At the r2SCAN+U level, monoclinic Sr3ZnCoO6 (C2/c, No. 15) shows a single-crystal elastic constant C44 of 61.2 GPa, a single-crystal elastic constant C55 of 91.2 GPa, a single-crystal elastic constant C66 of 47.7 GPa, a single-crystal elastic constant C15 of 25.4 GPa, a single-crystal elastic constant C25 of -9.4 GPa and a single-crystal elastic constant C35 of -5.1 GPa.
According to DFT (r2SCAN), rhombohedral Ca3Ag2InAl6 (R-3m, No. 166) has a number of electrons in occupied 3p states per Al atom of 2.6 and an EF-referenced center of mass of the occupied Al 3p partial DOS of -3.02 eV.